DFT results

Y2Ni3AlSi4 [P-4m2] | r2SCAN | shear modulus μ: 73.5 GPa | Young's modulus (Y): 187 GPa | Poisson coefficient: 0.27 | crystal density: 5.37 g/cc | bulk modulus −V(∂P/∂V): 138 GPa | universal anisotropy: 0.40
Sr3C3Te [P-6m2] | r2SCAN | average net Bader charge per Sr atom: 1.47 e | average net Bader charge per C atom: -0.98 e | average net Bader charge per Te atom: -1.45 e
Sr3Mn2O5Cl2 [I4/mmm] | r2SCAN+U | principal EFG component Vzz at the Mn site: 3.98 ×10²¹ V/m² | asymmetry parameter of the electric field gradient at Mn: 0.00 | Mn quadrupolar coupling constant CQ (absolute value): 31.7 MHz | frequency of the uppermost Mn NQR line: 9.52 MHz | principal EFG component Vzz at the Cl site: 1.36 ×10²¹ V/m² | asymmetry parameter of the electric field gradient at Cl: 0.00
Mg3MnSe4 [Pmn21], at 300 kelvin | r2SCAN+rVV10 | heat-carrier mean free path (median): 140 nm | median phonon group velocity (heat-carrying modes): 2.0 km/s | thermal-conductivity-weighted median phonon lifetime: 67 ps
CuAg8 [I4/mmm] | MACE-MPA-0 (machine-learned potential) | compression modulus: 86 GPa
corundum (Al2O3), H(O) defect | HSE06 (remark: further charges may be stable) | (+1/-1) level relative to the valence band maximum: 7.00 eV | (+1/-1) level's depth below the conduction band minimum: 1.09 eV
MgLa2Zn(110) surface [P4/mmm], thickness t = 5.3 Å | r2SCAN+SOC (remark: doubtful: it includes the strain energy of another functional's geometry) | surface formation energy: 0.83 J m-2
RhPdAl4 [C2/m] | r2SCAN | mean interband ε″ (800–2500 nm): 17
Na2Li(NH2)3 [P42/m], N(i) defect | r2SCAN with HSE06 band edges | no. of unpaired electrons for defect charge +1: 0.00 | no. of unpaired electrons for defect charge 0: 1 | no. of unpaired electrons for defect charge -1: 0.00
ScAu2Ga7 [I4/mmm] | MS2 | computed energy band gap: 0.00 eV
interface of Al0.1875Ga0.8125N with AlN on Al0.3125Ga0.6875N(0001) | HSE06 + spin-orbit coupling (remark: this method failed a lab check: barrier for holes) | valence band step from AlN to Al0.1875Ga0.8125N: 0.469 eV
Ti2SnO6 [P42/mnm] | r2SCAN+U+rVV10 | crystal density: 5.24 g/cc | formation energy with respect to competing phases: 29 meV/atom
CuZnAuO4 [Imma] | r2SCAN | effective mass of holes in the b direction: 1.2 mₑ | a-axis hole effective mass: 12 mₑ
YRu2P2 [I4/mmm] | r2SCAN | density of states at the Fermi energy: 0.38 per eV per atom
Bi2Se2S [C2/m] | rev-vdW-DF2 | volume: 27.9 Å³ per atom
CuScZrS4 [Imma] | r2SCAN | formation energy per atom: -1.65 eV per atom